Computed values

We ran r2SCAN+rVV10 on tetragonal NaCrAs in P4/nmm, #129 and found that its ρ is 4.30 g/cc, its E_compound − E_competing phases is -3 meV per atom, its cohesive energy is 3.07 eV/atom and its electronic DOS g(E_F) is 0.50 per eV per atom.
We ran PBEsol on tetragonal Hf2CuAl in P4/mmm, #123 and found that its ρ is 10.83 g/cc, its average distance from each atom to its closest neighbor is 2.820 angstrom, its cell length a is 2.988 angstrom, its c-axis lattice parameter is 7.681 angstrom and its average distance from the Hf site to its 12 nearest neighbors is 2.900 angstrom.
When hexagonal Ti3AsSe3 in P6_3/m, #176 is calculated with r²SCAN, the ρ is 4.91 g/cc, the E_compound − E_competing phases is -5 meV per atom, the cohesive energy is 4.78 eV/atom and the electronic DOS g(E_F) is 0.41 per eV per atom.
We ran r2SCAN+U on monoclinic MgCoO2 in C2/c, #15 and found that its ρ is 5.04 g/cc.
We ran r2SCAN+U+rVV10 on monoclinic SrCaMnAlO5 in Cm, #8 and found that its ρ is 4.30 g/cc.
We ran r²SCAN on monoclinic Ba(BrO3)2 in C2/c, #15 and found that its ρ is 3.99 g/cc, its E_compound − E_competing phases is 119 meV per atom and its cohesive energy is 3.16 eV/atom.
We ran PBEsol on tetragonal PtAl in I4_1/amd, #141 and found that its ρ is 12.83 g/cc, its average distance from each atom to its closest neighbor is 2.607 angstrom, its cell length a is 3.687 angstrom, its c-axis lattice parameter is 8.461 angstrom and its average distance from the Al site to its 12 nearest neighbors is 2.739 angstrom. As measured, PtAl (P213) has a density of 12.8 g/cm³ (X-ray).
When MoPO4 in Pnma is calculated with r2SCAN+U, the ρ is 4.39 g/cc and the E_compound − E_competing phases is 5 meV per atom.